DFT results

formula; symmetry; system; method; remark; result
In₂LaSr; P4/mmm, tetragonal; -; DFT (r2SCAN); -; "mean Bader basin volume (Sr) 21.1 Å³; mean Bader basin volume (La) 27.2 Å³; mean Bader basin volume (In) 40.0 Å³"
InCl₃ (indium(III) chloride); C2/m, monoclinic; -; r²SCAN+rVV10; -; "field gradient Vzz (In) 0.96 ×10²¹ V/m²; field gradient's asymmetry (In) 0.08; quadrupole coupling size (In) 18.0 MHz; highest NQR line (In) 2.99 MHz"
Al₃InP₄; P-43m, cubic; point defect Fe_Al; r²SCAN, against HSE06's band edges; -; "defect's donor level, below the conduction-band bottom 2.30 eV; defect's acceptor level, above the valence-band top 1.34 eV; defect's deepest level, from the nearer band edge 1.07 eV; peak of the defect's emission 1.24 eV; defect's classical barrier to capture 3.75 eV"
amorphous Zr₀.₉Sc₀.₁O₁.₉₅ gate dielectric on InAs; -; -; DFT (r2SCAN); "a learned potential made the glass; this method failed its lab check"; "insulator density 5.049 g/cm³; insulator's optical permittivity 4.449"
Rb2PbZnF6; Fm-3m; -; PET-MAD-S 1.6+D3(BJ) (machine-learned potential); -; volume 17.2 Å³/atom
InMgCa₃; Cmcm, orthorhombic; -; DFT (r2SCAN); -; "elastic constant (C44) 30.2 GPa; elastic constant (C55) 12.8 GPa; elastic constant (C66) 29.5 GPa"
BaNb₂O₆ (barium metaniobate); Pbam, orthorhombic; point defect Oᵢ; r²SCAN with HSE06 band edges; -; emission width at 300 K (electron capture at charge -1) 0.75 eV
Pd₂MgSc₃; P4/mmm, tetragonal; -; DFT (r2SCAN); -; "plasma frequency 4.57 eV; rms Fermi velocity 4.93 ×10⁵ m/s; resistivity times mean free path 12.1 ×10⁻¹⁶ Ω m²; lowest plasma frequency 3.43 eV; highest plasma frequency 5.04 eV; resistivity times mean free path along best axis 10.2 ×10⁻¹⁶ Ω m²"
Nb₃Te₂; I4/mmm, tetragonal; -; DFT (r2SCAN); -; "electron phonon coupling lambda 0.51; three lowest branches share of lambda 27 %; superconducting temperature 1.1 K; superconducting temperature anisotropic 1.5 K; superconducting temperature by McMillan's formula 1.3 K; superconducting temperature by Allen and Dynes formula 1.4 K"
InGaZnO₄ (IGZO); P2/m, monoclinic; Vac_O–Ga_Zn, chemically ordered alloy; hybrid DFT (HSE06); -; "net spin moment (charge +3) 0 μB; net spin moment (charge +1) 0 μB"
PtRh₂La₂Si₃; Amm2, orthorhombic; -; DFT (r2SCAN); -; "states at the Fermi level per eV per atom of its element (La 5d) 0.55; states at the Fermi level per eV per atom of its element (La 4f) 0.077; states at the Fermi level per eV per atom of its element (Rh 4d) 0.35; states at the Fermi level per eV per atom of its element (Pt 5d) 0.19; states at the Fermi level per eV per atom of its element (Si 3p) 0.29"
C₁₈H₃₄CoN₄O₁₄; P-1, triclinic; -; r²SCAN+rVV10; -; "elastic constant (C11) 22.3 GPa; elastic constant (C12) 10.4 GPa; elastic constant (C13) 10.9 GPa; elastic constant (C22) 43.5 GPa; elastic constant (C23) 16.1 GPa; elastic constant (C33) 32.1 GPa"
NbBaSbO₆; P-31c, trigonal; point defect Ti_Nb; r²SCAN with HSE06 band edges; -; emission width at 300 K (electron capture at charge 0) 0.79 eV
ReFeF₆; C2/m, monoclinic; -; r²SCAN+U; -; "nearest neighbours (Re–F) 1.96 Å; nearest neighbours (Fe–F) 2.05 Å"
SnSiGe₂; P-4m2, tetragonal; -0.75% isotropic strain within the (001) plane; DFT-PBEsol; -; "energy relative to the unstrained cell 1.042 meV/atom; mean in-plane stress, positive in tension -0.852 GPa"
ZnPd₃; Pm-3m, cubic; +1.5% isotropic strain within the (001) plane; DFT-PBEsol; -; lowest optical phonon at the zone centre (negative if imaginary) 129.0 cm⁻¹
SnRh₂Ca₈; C2/m, monoclinic; -; DFT (r2SCAN); -; "width of hyperbolic range 0.00 eV; mean interband ε2 from 800 to 2500 nm 25"
CoRuO₅B; P2₁/c, monoclinic; -; r²SCAN+U; -; formation energy -1.67 eV/atom
TiAl₂BaO₆; R3, rhombohedral; R3-type order, 67% pairs of dissimilar atoms; DFT (r2SCAN); -; formation energy -3.33 eV/atom
GaHf₄SiC₂; P-6m2, hexagonal; -; DFT (r2SCAN); -; "reflectance (450 nm) 44 %; reflectance (550 nm) 48 %; reflectance (633 nm) 53 %; reflectance (650 nm) 53 %"
Ru₂Ta₂Zr; Cmcm, orthorhombic; -; DFT (r2SCAN); -; resistivity times mean free path along worst axis 44.1 ×10⁻¹⁶ Ω m²
CoRuY₄; I422, tetragonal; -; PET-OMat-S (machine-learned potential); -; lowest optical phonon at the zone centre (negative if imaginary) 55.82 cm⁻¹
K3ZnF6; P-1; -; HSE03; doubtful: a missing or small moment may come from starting with too little spin, or none; density of states within about 0.2 eV of the Fermi level 0.624 states/eV per atom
Ta2FeCo2; Immm; on the lattice of Zr2FeCo2; PBEsol+DMFT; -; "largest lasting moment of a d shell in the paramagnet 1.668 μB; largest instantaneous moment of a d shell 2.280 μB"